Calculated properties

According to r²SCAN, Nd2SnS5 (Pbam) has a volume of the unit cell of 353.9 Å³, a number of atoms in the cell of 16 and a volume per atom of 22.12 Å³. According to AM05, ZrTiPd2Cu2Al2 (P-4m2) has a volume of the unit cell (8 atoms) of 118.3 Å³. At the PBEsol level, Hf3NbC2N2 (R-3m, #166) shows a volume of the unit cell (hexagonal axes) of 275.3 Å³, a number of atoms in the cell of 24 and a volume per atom of 11.47 Å³. According to SevenNet-l3i5 (machine-learned potential), rock-salt LuS (Fm-3m, #225) has a volume of the unit cell (8 atoms) of 155.9 Å³. At the PBEsol level, PtAu (P4/mmm, #123) shows a volume of the unit cell of 32.09 Å³, a number of atoms in the cell of 2 and a volume per atom of 16.05 Å³. At the PET-OMAD-S (machine-learned potential) level, HfZrN2 (P4/mmm, #123) shows a volume of the unit cell of 46.26 Å³ and a number of formula units Z of 1. According to PBEsol, Ba2Y2O5 (C2/m, #12) has a volume of the unit cell (18 atoms) of 305.0 Å³ and a volume per atom of 16.95 Å³. According to r2SCAN+U, Cs3Co3FeO8 (P2, #3) has a volume of the unit cell of 286.6 Å³ and a number of formula units Z of 1. According to PBEsol, MgZn3O4 (Amm2, #38) has a volume of the unit cell (16 atoms) of 197.4 Å³ and a volume per atom of 12.34 Å³. At the r2SCAN+rVV10 level, In2SnS5 (P-1, #2) shows a volume of the unit cell of 382.9 Å³ and a number of formula units Z of 2. According to r²SCAN, Y2NiWO7 (Imma, #74) has a volume of the unit cell of 530.2 Å³ and a number of atoms in the cell of 44. At the r2SCAN+SOC level, Rb2PbCl6 (Fm-3m, #225) shows a volume of the unit cell of 1089 Å³, a number of atoms in the cell of 36 and a volume per atom of 30.26 Å³. According to r2SCAN+rVV10, Ba4PSe2Br (P2/m, #10) has a volume of the unit cell of 289.4 Å³, a number of formula units Z of 1 and a volume per atom of 36.18 Å³. At the PBEsol level, BaSrSi (Pnma, #62) shows a volume of the unit cell of 416.0 Å³ and a number of atoms in the cell of 12. At the r²SCAN level, Ca2P2S6 (P2_1/c, #14) shows a volume of the unit cell of 443.8 Å³ and a number of formula units Z of 2. According to r²SCAN, SrLaFeMoO6 (P2_1/c, #14) has a volume of the unit cell of 498.0 Å³, a number of atoms in the cell of 40 and a volume per atom of 12.45 Å³. According to optB86b-vdW, TiS3 (P2_1/m, #11) has a volume of the unit cell of 147.0 Å³ and a number of atoms in the cell of 8. At the r²SCAN level, NbVIn2C (R3m, #160) shows a volume of the unit cell (hexagonal axes, Z = 3) of 249.0 Å³. According to r2SCAN+rVV10, AlInS3 (R3c, #161) has a volume of the unit cell (hexagonal axes) of 580.4 Å³ and a number of formula units Z of 6. At the PET-OMAD-S (machine-learned potential) level, InGaAs2 (P3m1, #156) shows a volume of the unit cell (8 atoms) of 204.1 Å³. According to r²SCAN, Y4ON3 (Pm-3m, #221) has a volume of the unit cell of 115.1 Å³ and a number of atoms in the cell of 8. At the PBEsol level, Mn3Ga (P63/mmc) (remark: not the ground state) shows a volume of the unit cell (8 atoms) of 90.68 Å³ and a volume per atom of 11.34 Å³. According to r²SCAN, Mn4B (Pm-3m, #221) has a volume of the unit cell (5 atoms) of 65.60 Å³ and a volume per atom of 13.12 Å³. At the r²SCAN level, LiCo2Ge (Fm-3m, #225) shows a volume of the unit cell (16 atoms) of 170.2 Å³. According to r²SCAN, Ca2Zn2OSe2F2 (I4/mmm) has a volume of the unit cell of 289.2 Å³ and a number of formula units Z of 2. According to r²SCAN, CoZnGe (Imm2, #44) has a volume of the unit cell (Z = 10) of 417.0 Å³. At the PET-OMat-S (machine-learned potential) level, B2Al2P3As (P3m1, #156) shows a volume of the unit cell (Z = 1) of 134.4 Å³ and a volume per atom of 16.80 Å³. At the PBEsol level, Hg3ZnSeSTe2 (Amm2) shows a volume of the unit cell of 463.3 Å³, a number of formula units Z of 2 and a volume per atom of 28.96 Å³. At the HSE06 level, In2Ga2Sb3As (P4mm) shows a volume of the unit cell (8 atoms) of 202.0 Å³. At the PBE level, Ni3BGe (I4/mcm) shows a volume of the unit cell (20 atoms) of 223.2 Å³. At the r²SCAN level, Mg3Zn2Cd4Se9 (Cm, #8) shows a volume of the unit cell (36 atoms) of 954.2 Å³. At the MACE-MPA-0 (machine-learned potential) level, α-Al shows a volume of the unit cell of 65.88 Å³, a number of atoms in the cell of 4 and a volume per atom of 16.47 Å³.